Computed values

LaCrGe3 [P63/mmc]; DFT-r2SCAN; energy above the convex hull: 4 meV atom⁻¹; cohesive energy per atom: 4.31 eV atom⁻¹; total DOS at the Fermi energy: 0.27 per eV per atom; unenhanced Sommerfeld coefficient γ: 3.15 mJ/(mol K²); crystallographic density Dx: 6.85 g cm⁻³
Sr6Zn2In [Immm, #71]; DFT-r2SCAN; energy above the convex hull: 21 meV atom⁻¹; cohesive energy per atom: 2.01 eV atom⁻¹; total DOS at the Fermi energy: 0.63 per eV per atom; unenhanced Sommerfeld coefficient γ: 13.41 mJ/(mol K²); crystallographic density Dx: 3.68 g cm⁻³
Ta4Rh5Ir [P-1]; DFT-r2SCAN; energy above the convex hull: 46 meV atom⁻¹; cohesive energy per atom: 7.20 eV atom⁻¹; total DOS at the Fermi energy: 0.70 per eV per atom; unenhanced Sommerfeld coefficient γ: 16.5 mJ/(mol K²); crystallographic density Dx: 15.51 g cm⁻³; DFT+SOC formation energy: -0.585 eV atom⁻¹
BaAsSe3 [Pna21, #33]; r²SCAN+rVV10; energy above the convex hull: 95 meV atom⁻¹; cohesive energy per atom: 3.68 eV atom⁻¹; total DOS at the Fermi energy: 0.23 per eV per atom; unenhanced Sommerfeld coefficient γ: 2.65 mJ/(mol K²); crystallographic density Dx: 5.05 g cm⁻³